Computed values

| Crystal | Symmetry | Theory | Remark | Result |
|---|---|---|---|---|
| amorphous SnO2-In2O3-ZnO-Al2O3 (molar ratio 48.4:13.7:27.3:10.6) | - | r2SCAN+rVV10 | a learned potential made the glass | S_vib(300 K) 2.41 k_B per atom; ZPE 68.4 meV per atom |
| BaPt(PO4)2 | C2/m | r2SCAN | - | CV at 50 K 38 J/(mol K); CV at 100 K 86 J/(mol K); CV at 200 K 154 J/(mol K); CV at 298 K 198 J/(mol K); CV at 600 K 259 J/(mol K); CV at 1000 K 283 J/(mol K) |